* NiAs-type IrSn: optB86b-vdW cell volume (4 atoms) 78.40 Å³
* L10 MnPt: LAK (remark: doubtful: it relaxed to a cell whose proportions differ from the given one's by over 8%) cell volume (Z = 1) 30.98 Å³
* ZrTe3 (zirconium telluride) (P2_1/m, No. 11): LDA cell volume (8 atoms) 224.5 Å³, volume per atom 28.06 Å³
* Sn2AlTaO6 (P4/mmm): LDA cell volume 117.2 Å³, number of formula units Z 1